First-principles data

compound & space group & method & remark & result \\
\hline
rhombohedral SrNiPdSi & No. 160 & WC & - & volume of the conventional unit cell (hexagonal axes, Z = 3) 232.5 Å³ \\
monoclinic KSi2P3 & No. 15 & PBEsol & - & unit cell volume 2133 Å³; number of formula units Z 16 \\
trigonal RbCaVBr6 & No. 149 & r2SCAN+U+rVV10 & - & volume of the conventional unit cell 317.0 Å³; number of atoms in the cell 9 \\
Zn2Si7P2S & P-4m2 & HSE06 & - & cell volume V 237.8 Å³; number of atoms in the cell 12 \\
InSb & - & PBEsol & - & cell volume (Z = 4) 274.2 Å³ \\
SrLa & P-6m2 & PBEsol & - & cell volume V 82.78 Å³; number of formula units Z 1 \\
KSbF5 & P1 & r2SCAN+rVV10 & - & cell volume V 449.4 Å³; number of atoms in the cell 28 \\
cubic MgZr3As & No. 221 & PBEsol & - & unit cell volume 124.3 Å³; number of atoms in the cell 5 \\
BiVO4 & C2/c & r2SCAN & - & unit cell volume (24 atoms) 364.3 Å³ \\
orthorhombic CsPbPS4 & No. 62 & r2SCAN+rVV10 & - & cell volume (Z = 4) 772.0 Å³ \\
cubic HfPo & No. 225 & OFR2 & - & unit-cell volume (Z = 4) 210.3 Å³ \\
tetragonal Ag5Sn2 & No. 123 & r2SCAN & doubtful: it relaxed to a cell whose proportions differ from the given one's by over 8% & volume of the unit cell 143.3 Å³; number of atoms in the cell 7 \\
hexagonal Ra3BaO4 & No. 194 & r2SCAN & - & unit cell volume 365.3 Å³; number of atoms in the cell 16 \\
orthorhombic Mg2Zn2STe3 & No. 25 & r2SCAN & - & volume of the conventional unit cell (8 atoms) 226.5 Å³; volume per atom 28.31 Å³ \\
tetragonal Mg4Zr5 & No. 139 & r2SCAN & - & conventional cell volume 404.0 Å³; number of formula units Z 2 \\
Cu3SbSe4 & I-42m & r2SCAN+rVV10 & - & cell volume 357.1 Å³; number of formula units Z 2 \\